Boltzmann equation in PET-MAD, on a structure that the potential relaxed and DFT didn't run on Li2ScMgSnSb (No. 160), temperature: 300, grain: 50 finished: mean lattice thermal conductivity at 300 K by the Boltzmann equation in a learned potential = 11.16 W/(m K), lattice thermal conductivity in its best direction at 300 K by the Boltzmann equation in a learned potential = 11.48 W/(m K), lattice thermal conductivity in its worst direction at 300 K by the Boltzmann equation in a learned potential = 10.50 W/(m K), ratio of the best direction's lattice thermal conductivity to the worst's at 300 K by the Boltzmann equation in a learned potential = 1.09, mean lattice thermal conductivity with one isotope of each element at 300 K by the Boltzmann equation in a learned potential = 11.52 W/(m K), mean width of the phonons, as a share of their frequency, at 300 K by the Boltzmann equation in a learned potential = 1.44 %
Boltzmann equation in PET-MAD, on a structure that the potential relaxed and DFT didn't run on CsLiSc2Si4O12 (No. 12), temperature: 300 finished: mean lattice thermal conductivity at 300 K by the Boltzmann equation in a learned potential = 7.05 W/(m K), lattice thermal conductivity in its best direction at 300 K by the Boltzmann equation in a learned potential = 10.36 W/(m K), mean lattice thermal conductivity with one isotope of each element at 300 K by the Boltzmann equation in a learned potential = 7.09 W/(m K), share of the lattice thermal conductivity that is tunnelling between modes at 300 K by the Boltzmann equation in a learned potential = 7.10 %, share of the heat-carrying phonons' scattering that is by four-phonon collisions at 300 K by the Boltzmann equation in a learned potential = 5.3 %
Boltzmann equation in PET-MAD, on a structure that the potential relaxed and DFT didn't run on La2BiTh2O3NTe (Pmm2), temperature: 300 finished: mean lattice thermal conductivity at 300 K by the Boltzmann equation in a learned potential = 7.15 W/(m K), lattice thermal conductivity in its best direction at 300 K by the Boltzmann equation in a learned potential = 9.93 W/(m K), lattice thermal conductivity in its worst direction at 300 K by the Boltzmann equation in a learned potential = 1.59 W/(m K), ratio of the best direction's lattice thermal conductivity to the worst's at 300 K by the Boltzmann equation in a learned potential = 6.24, mean lattice thermal conductivity with one isotope of each element at 300 K by the Boltzmann equation in a learned potential = 7.22 W/(m K), mean width of the phonons, as a share of their frequency, at 300 K by the Boltzmann equation in a learned potential = 1.20 %
Boltzmann equation in PET-MAD, on a structure that the potential relaxed and DFT didn't run on Mg2Zr2B2TeO12 (No. 3), temperature: 300 finished: mean lattice thermal conductivity at 300 K by the Boltzmann equation in a learned potential = 7.09 W/(m K), lattice thermal conductivity in its best direction at 300 K by the Boltzmann equation in a learned potential = 8.33 W/(m K), lattice thermal conductivity in its worst direction at 300 K by the Boltzmann equation in a learned potential = 4.80 W/(m K), ratio of the best direction's lattice thermal conductivity to the worst's at 300 K by the Boltzmann equation in a learned potential = 1.74, mean lattice thermal conductivity with one isotope of each element at 300 K by the Boltzmann equation in a learned potential = 7.22 W/(m K), mean width of the phonons, as a share of their frequency, at 300 K by the Boltzmann equation in a learned potential = 1.20 %
Boltzmann equation in PET-OMat, on a structure that the potential relaxed and DFT didn't run on Ni2V2O7 (nickel(II) pyrovanadate) (No. 14), temperature: 300 finished: mean lattice thermal conductivity at 300 K by the Boltzmann equation in a learned potential = 5.83 W/(m K), lattice thermal conductivity in its best direction at 300 K by the Boltzmann equation in a learned potential = 6.34 W/(m K), lattice thermal conductivity in its worst direction at 300 K by the Boltzmann equation in a learned potential = 5.14 W/(m K), ratio of the best direction's lattice thermal conductivity to the worst's at 300 K by the Boltzmann equation in a learned potential = 1.23, mean lattice thermal conductivity with one isotope of each element at 300 K by the Boltzmann equation in a learned potential = 5.86 W/(m K), mean width of the phonons, as a share of their frequency, at 300 K by the Boltzmann equation in a learned potential = 1.83 %
Boltzmann equation in PET-MAD, on a structure that the potential relaxed and DFT didn't run on YSeF (yttrium selenide fluoride) (No. 129), temperature: 300 finished: mean lattice thermal conductivity at 300 K by the Boltzmann equation in a learned potential = 3.77 W/(m K), lattice thermal conductivity in its best direction at 300 K by the Boltzmann equation in a learned potential = 4.36 W/(m K), lattice thermal conductivity in its worst direction at 300 K by the Boltzmann equation in a learned potential = 2.59 W/(m K), ratio of the best direction's lattice thermal conductivity to the worst's at 300 K by the Boltzmann equation in a learned potential = 1.68, mean lattice thermal conductivity with one isotope of each element at 300 K by the Boltzmann equation in a learned potential = 3.82 W/(m K), mean width of the phonons, as a share of their frequency, at 300 K by the Boltzmann equation in a learned potential = 3.28 %
Boltzmann equation in PET-MAD, on a structure that the potential relaxed and DFT didn't run on K6Mg3As4S13 (No. 161), temperature: 300 finished: mean lattice thermal conductivity at 300 K by the Boltzmann equation in a learned potential = 0.33 W/(m K), lattice thermal conductivity in its best direction at 300 K by the Boltzmann equation in a learned potential = 0.36 W/(m K), lattice thermal conductivity in its worst direction at 300 K by the Boltzmann equation in a learned potential = 0.32 W/(m K), ratio of the best direction's lattice thermal conductivity to the worst's at 300 K by the Boltzmann equation in a learned potential = 1.13, mean lattice thermal conductivity with one isotope of each element at 300 K by the Boltzmann equation in a learned potential = 0.34 W/(m K), mean width of the phonons, as a share of their frequency, at 300 K by the Boltzmann equation in a learned potential = 7.27 %
Boltzmann equation in PET-MAD, on a structure that the potential relaxed and DFT didn't run on V2O5 (vanadia) (No. 12), temperature: 300 finished: mean lattice thermal conductivity at 300 K by the Boltzmann equation in a learned potential = 4.72 W/(m K), lattice thermal conductivity in its best direction at 300 K by the Boltzmann equation in a learned potential = 8.05 W/(m K), lattice thermal conductivity in its worst direction at 300 K by the Boltzmann equation in a learned potential = 1.84 W/(m K), ratio of the best direction's lattice thermal conductivity to the worst's at 300 K by the Boltzmann equation in a learned potential = 4.37, mean lattice thermal conductivity with one isotope of each element at 300 K by the Boltzmann equation in a learned potential = 4.73 W/(m K), mean width of the phonons, as a share of their frequency, at 300 K by the Boltzmann equation in a learned potential = 3.63 %; vs measured: V2O5 (Pmmn): thermal conductivity = 4.4 W/(m K) (298 K)